First-principles data

NaCdVO4 [Cmcm] by DFT-r2SCAN -> shear modulus 16.2 GPa, Young's modulus 44.9 GPa, Poisson ratio 0.38, density 4.37 g/cm³, hydrostatic bulk modulus 57.1 GPa, universal anisotropy index 22
Nd$_2$InGe$_2$ [P4/mbm] by DFT-r2SCAN -> states at the Fermi level 0.41 per eV per atom
La$_2$Cu$_3$Zn$_2$ [Cmcm] by DFT-r2SCAN -> formation energy -0.24 eV/atom
Nb$_5$Al$_2$C$_3$ [R-3m] by DFT-r2SCAN -> plasma energy (a) 4.0 eV, plasma energy (c) 1.2 eV
15R-carborundum, $\mathrm{N_{C}}$ center, 3a site (0, 0, 0.58), most favorable growth conditions for the defect by r²SCAN with HSE06 band edges -> formation energy with Fermi level at valence band top (charge +1) -1.31 eV, formation energy with Fermi level at valence band top (charge 0) 1.50 eV
ordered Hf$_{0.25}$Zr$_{0.75}$O$_2$ [P422] by DFT-PBEsol -> onset of strong absorption (10 per μm) 4.506 eV, reflectance at 589 nm 16.81 %, refractive index at 589 nm 2.390, extinction coefficient at 589 nm 0.000, refractive index at 193 nm 2.666, extinction coefficient at 193 nm 0.881
BaMo$_2$O$_4$(PO$_4$)$_2$ [P2$_1$/c] by DFT-r2SCAN -> elastic constant (C11) 220 GPa, elastic constant (C12) 26.8 GPa, elastic constant (C13) 32.4 GPa, elastic constant (C22) 85.1 GPa, elastic constant (C23) 40.9 GPa, elastic constant (C33) 96.3 GPa
3R-MoS2 [R3m] by r²SCAN+D3(BJ) -> lowest optical phonon at the zone centre (negative if imaginary) 289.3 cm⁻¹